## Co2TiZrSb2 (Pm)
r²SCAN results
magnetic moment: 0.00 μB/formula unit

## CrNa2Br4 (C2/m)
r2SCAN+U+rVV10 results
magnetic moment: 0.00 μB/formula unit

## Ir2Al2CaSr3SbAsO6 (Pc)
r²SCAN results
magnetic moment: 0.00 μB/formula unit

## Nb4Sr3O12F2 (C2/c)
r²SCAN results
magnetic moment: 0.00 μB/formula unit

## MnCrSc (I2_12_12_1)
r²SCAN results
magnetic moment: 0.00 μB/formula unit

## LiCrS2 (R-3m)
GGA-PBE results
magnetic moment: 0.00 μB/formula unit

## ZnCdF4 (I4_1/a)
r²SCAN results
magnetic moment: 0.00 μB/formula unit

## thortveitite-type Mn2As2O7
r2SCAN+U results
magnetic moment: 0.00 μB/formula unit

## FeKH4P4O14 (P-1)
r2SCAN+U+rVV10 results
magnetic moment: 0.00 μB/formula unit

## LiAgTe (Pnma)
r²SCAN results
magnetic moment: 0.00 μB/formula unit

## ZnV4GeN2 (P-6m2)
r²SCAN results
magnetic moment: 0.00 μB/formula unit

## Cd2Fe3Ge (R-3m)
MS0 results
remark: another spin order may be lower
magnetic moment: 6.78 μB/formula unit

## V2KS2O (P4/mmm)
r2SCAN+SOC results
magnetic moment: 0.00 μB/formula unit

## NbTa2CaON5 (P3_1)
HSE results
magnetic moment: 0.00 μB/formula unit

## Ti4C3N (R-3m)
r²SCAN results
magnetic moment: 0.00 μB/formula unit

## MnCo3Fe4 (Im-3m)
GGA-PBEsol results
remark: another spin order may be lower
magnetic moment: 17.38 μB/formula unit

## PtNp (Cmcm)
GGA-PBEsol results
remark: other calculations of this phase find no net moment
magnetic moment: 3.90 μB/formula unit

## In4CoMn3 (P4/mmm)
AM05 results
remark: another spin order may be lower
magnetic moment: 8.48 μB/formula unit

## BiPt2Pd6Gd (Amm2)
r²SCAN results
remark: the magnetic order is undecided
magnetic moment: 7.02 μB/formula unit

## Hg3Ca3Sb4 (I-43d)
r²SCAN results
magnetic moment: 0.00 μB/formula unit

## RuTlKF6 (F-43m)
SOGGA11 results
remark: another spin order may be lower
magnetic moment: 2.00 μB/formula unit

## RhCoMnTa (I-4m2)
LDA results
magnetic moment: 0.00 μB/formula unit

## Fe6PtCo (P-6m2)
TM results
remark: not the ground state
magnetic moment: 18.49 μB/formula unit

## BiAgTe2 (R-3m)
r2SCAN+rVV10 results
magnetic moment: 0.00 μB/formula unit

## PbS (P213)
r2SCAN+rVV10 results
magnetic moment: 0.00 μB/formula unit

## K2NiF6 (P63mc)
r²SCAN results
magnetic moment: 0.00 μB/formula unit

## Ir3Gd (Pm-3m)
r²SCAN results
magnetic moment: 0.00 μB/formula unit

## Zn5MnTe6 (P3m1)
GGA-PBEsol results
remark: another spin order may be lower
magnetic moment: 4.99 μB/formula unit

## Al5Sr2Li5 (Pmmm)
r2SCAN+rVV10 results
magnetic moment: 0.00 μB/formula unit

## CuZnP2O7 (C2/c)
HSE results
remark: another spin order may be lower
magnetic moment: 1.00 μB/formula unit

## V4Co2O13 (C2/m)
PBE+U results
magnetic moment: 0.00 μB/formula unit

## CrScBi2O6 (P2_1/c)
r2SCAN+U results
magnetic moment: 0.00 μB/formula unit